Calculated properties

Calculations on LuCu2O4 (space group I41/a) with DFT (PBEsol) (remark: other calculations of this phase find no net moment) yield a total magnetization of 0.85 μB per formula unit.
Calculations on rhombohedral Sr$_{3}$As$_{2}$S$_{6}$ (space group R3c) with optB86b-vdW yield a total magnetization of 0.00 μB per formula unit.
With r²SCAN+rVV10, we obtain for rock-salt PuTe a total magnetization of 0.00 μB per formula unit.
Calculations on tetragonal barium zirconium titanium nitride Ba$_{2}$ZrTiN$_{4}$ (space group P4/nmm) with DFT (r2SCAN) yield a total magnetization of 0.00 μB per formula unit.
With TM, we obtain for cubic Ni$_{4}$SnSiO$_{8}$ (space group F$\bar{4}$3m) (remark: another spin order may be lower) a total magnetization of 8.00 μB per formula unit.
With RPBE, we obtain for trigonal GeReS$_{2}$Se$_{2}$ (space group P3m1) (remark: another spin order may be lower) a total magnetization of 0.77 μB per formula unit.
With DFT (r2SCAN), we obtain for cubic Mg-Fe-Rh-Pt compound MgFeRhPt (space group F$\bar{4}$3m) a total magnetization of 4.4 μB per formula unit.
Calculations on rhombohedral Sn$_{4}$Sb$_{2}$Se (space group R$\bar{3}$m) with vdW-DF-cx yield a total magnetization of 0.00 μB per formula unit.
With r²SCAN+rVV10, we obtain for tetragonal cesium sodium technetium oxide CsNaTcO$_{4}$ (space group I$\bar{4}$) a total magnetization of 0.00 μB per formula unit.
With r²SCAN+rVV10, we obtain for monoclinic silver technetium fluoride AgTcF$_{7}$ (space group Pc) (remark: the magnetic order is undecided) a total magnetization of 0.00 μB per formula unit.
Calculations on hexagonal rhodium bismuth antimonide Rh$_{2}$BiSb (space group P$\bar{6}$m2) with r²SCAN+rVV10 yield a total magnetization of 0.00 μB per formula unit.
Calculations on cubic barium rhodium hydride BaRhH$_{3}$ (space group Pm$\bar{3}$m) with DFT (PBEsol) yield a total magnetization of 0.00 μB per formula unit.
With DFT (r2SCAN), we obtain for CrIrPd2 (space group P4/mmm) a total magnetization of 0.00 μB per formula unit.
With DFT (r2SCAN), we obtain for cubic titanium cobalt tin antimonide Ti$_{4}$Co$_{4}$SnSb$_{3}$ (space group P$\bar{4}$3m) (remark: the magnetic order is undecided) a total magnetization of 0.45 μB per formula unit.
Calculations on MnBe2Si (space group R3m) with DFT (r2SCAN) yield a total magnetization of 0.00 μB per formula unit.
With WC, we obtain for cubic Mn-Ir-Ga compound MnIr$_{2}$Ga (space group Fm$\bar{3}$m) (remark: other calculations of this phase find no net moment) a total magnetization of 4.03 μB per formula unit.
With r²SCAN+rVV10, we obtain for rhombohedral lithium lutetium magnesium telluride LiLuMgTe$_{3}$ (space group R3m) a total magnetization of 0.00 μB per formula unit.
With DFT (r2SCAN), we obtain for cubic yttrium scandium nitride YScN$_{2}$ (space group Fd$\bar{3}$m) a total magnetization of 0.00 μB per formula unit.
Calculations on monoclinic lutetium niobium oxide LuNbO$_{3}$ (space group P2$_{1}$) with DFT (r2SCAN) yield a total magnetization of 0.00 μB per formula unit.
Calculations on IrPdO4 (space group Cmmm) with hybrid DFT (HSE06) (remark: another spin order may be lower) yield a total magnetization of 1.38 μB per formula unit.
Calculations on tetragonal Hf-Co-Al compound HfCo$_{2}$Al$_{5}$ (space group I4/mmm) with DFT (r2SCAN) (remark: the magnetic order is undecided) yield a total magnetization of 0.42 μB per formula unit.
With DFT (r2SCAN), we obtain for hexagonal La-Rh-Au compound La$_{3}$RhAu$_{5}$ (space group P$\bar{6}$2m) a total magnetization of 0.00 μB per formula unit.
Calculations on monoclinic manganese platinum bromide Mn$_{2}$PtBr$_{8}$ (space group C2/m) with r²SCAN+U+rVV10 yield a total magnetization of 0.00 μB per formula unit.
With hybrid DFT (HSE06), we obtain for Ba3PbNd8Pd4O20 (space group Pnc2) (remark: 4f moments left out) a total magnetization of 0.00 μB per formula unit.
With r²SCAN+rVV10, we obtain for triclinic CoGe$_{2}$F$_{6}$ (space group P$\bar{1}$) (remark: another spin order may be lower) a total magnetization of 3.00 μB per formula unit.
Calculations on orthorhombic sodium cadmium sulfide Na$_{4}$CdS$_{3}$ (space group Imm2) with hybrid DFT (HSE06) yield a total magnetization of 0.00 μB per formula unit.
Calculations on AuBe5-type UPt$_{5}$ with hybrid DFT (HSE06) yield a total magnetization of 1.74 μB per formula unit.
With DFT (r2SCAN), we obtain for tetragonal titanium niobium carbide TiNbC$_{2}$ (space group P4/mmm) a total magnetization of 0.00 μB per formula unit.
With HSEsol, we obtain for monoclinic lithium mercury tin bromide Li$_{8}$HgSn$_{11}$Br$_{32}$ (space group C2/m) a total magnetization of 0.00 μB per formula unit.
With r²SCAN+rVV10, we obtain for cubic sodium silver vanadium selenide NaAg$_{3}$VSe$_{4}$ (space group P$\bar{4}$3m) a total magnetization of 1.00 μB per formula unit.
Calculations on orthorhombic strontium rhodium antimonide SrRhSb (space group Pnma) with r²SCAN+rVV10 yield a total magnetization of 0.00 μB per formula unit.
Calculations on cubic Ga$_{8}$Sb$_{7}$P (space group F$\bar{4}$3m) with hybrid DFT (HSE06) yield a total magnetization of 0.00 μB per formula unit.